First-principles data

When orthorhombic Ca4AuSn8 (Pmm2, no. 25) is calculated with r2SCAN meta-GGA, the volume of the unit cell (Z = 1) is 359.3 Å³ and the volume per atom is 27.64 Å³.

When tetragonal Ti4MoAl3 (P4/mmm, no. 123) is calculated with r2SCAN-L, the volume of the unit cell is 127.6 Å³ and the number of atoms in the cell is 8.

We ran r2SCAN meta-GGA on Pt2AuCu (P4/mmm) and found that its volume of the unit cell is 59.94 Å³ and its number of formula units Z is 1.

We ran GFN1-xTB (tight binding) on monoclinic TiSnSi8C10 (Pm, no. 6) and found that its volume of the unit cell is 228.0 Å³ and its number of atoms in the cell is 20.

We ran PBE+D3(BJ) on trigonal PbGeCl6 (P312, no. 149) and found that its volume of the unit cell is 242.7 Å³, its number of formula units Z is 1 and its volume per atom is 30.33 Å³.

When monoclinic CaCeBi2O6 (P2/m, no. 10) is calculated with r2SCAN meta-GGA, the volume of the unit cell is 334.4 Å³ and the number of formula units Z is 2.

We ran rev-vdW-DF2 on AgP2BiSe6 (R-3) and found that its volume of the unit cell (hexagonal axes) is 1544 Å³ and its number of formula units Z is 6.

We ran GGA-PBE on rhombohedral ordered Cs0.5Na0.5F (R-3m, no. 166) and found that its volume of the unit cell (hexagonal axes, 12 atoms) is 241.3 Å³.

When trigonal V6AlSn (P-3, no. 147) is calculated with r2SCAN meta-GGA, the volume of the unit cell is 345.7 Å³ and the number of formula units Z is 3.

We ran HSE06 hybrid DFT on monoclinic AgBS2 (C2/c, no. 15) (remark: doubtful: it relaxed to a cell whose proportions differ from the given one's by over 8%) and found that its volume of the unit cell (Z = 4) is 345.5 Å³.

When tetragonal CdAs2 (I4122, no. 98) is calculated with r2SCAN meta-GGA, the volume of the unit cell (12 atoms) is 304.0 Å³ and the volume per atom is 25.33 Å³.

When tetragonal LaCuZnGe2 (I-4m2, no. 119) is calculated with BEEF-vdW, the volume of the unit cell (10 atoms) is 195.6 Å³.

When Pd2InTe4 (C2/m) is calculated with r2SCAN+rVV10, the volume of the unit cell (Z = 2) is 384.2 Å³ and the volume per atom is 27.44 Å³.

We ran GGA-PBE on hexagonal YVO3 (P63/mmc, no. 194) and found that its volume of the unit cell (10 atoms) is 127.0 Å³.

When cubic TiBr4 is calculated with HSE06 hybrid DFT, the volume of the unit cell is 1870 Å³, the number of formula units Z is 8 and the volume per atom is 46.74 Å³.

When In2Ge (P63/mmc) is calculated with r2SCAN meta-GGA, the volume of the unit cell (6 atoms) is 151.9 Å³ and the volume per atom is 25.31 Å³.